Simulation summary

- rock-salt TmTe in Fm-3m, 4f electrons in the valence: GGA-PBEsol elastic constant C33 126 GPa, elastic constant C44 20.2 GPa, elastic constant C66 20.2 GPa; vs measured: C44 = 18.6 GPa (single crystal, 300 K)
- ordered Sr$_{0.25}$Ca$_{0.75}$Cu in P3m1, no. 156: GGA-PBEsol elastic constant C33 33.83 GPa, elastic constant C44 9.10 GPa, Poisson's ratio (Hill average) 0.307, longitudinal speed of sound in a polycrystal 3.645 km/s, transverse speed of sound in a polycrystal 1.924 km/s, elastic Debye temperature 214.4 K
- orthorhombic beryllium silicon nitride: AM05 elastic constant C33 511 GPa, elastic constant C44 154 GPa, elastic constant C66 180 GPa
- orthorhombic samarium monoaluminate: PBE+D3 elastic constant C33 378 GPa, elastic constant C44 140 GPa, elastic constant C66 143 GPa
- Sr$_{2}$ZnSe$_{2}$F$_{2}$ in P$\bar{4}$m2, no. 115: GGA-PBEsol elastic constant C33 76.38 GPa, elastic constant C44 37.88 GPa, Poisson's ratio (Hill average) 0.264, longitudinal speed of sound in a polycrystal 4.461 km/s, transverse speed of sound in a polycrystal 2.525 km/s, elastic Debye temperature 306.9 K
- elemental lead in Fm$\bar{3}$m, no. 225: r2SCAN+D4 elastic constant C33 53.6 GPa, elastic constant C44 18.3 GPa, elastic constant C66 18.3 GPa; vs measured: C44 = 14.4 GPa (fcc, single crystal, 298 K)
- skutterudite rhodium triantimonide: optB86b-vdW elastic constant C33 181 GPa, elastic constant C44 46.3 GPa, elastic constant C66 46.3 GPa
- ZrMoCr$_{2}$C$_{2}$ in P4mm, no. 99: GGA-PBEsol elastic constant C33 505.0 GPa, elastic constant C44 120.9 GPa, Poisson's ratio (Hill average) 0.264, longitudinal speed of sound in a polycrystal 7.766 km/s, transverse speed of sound in a polycrystal 4.396 km/s, elastic Debye temperature 643.9 K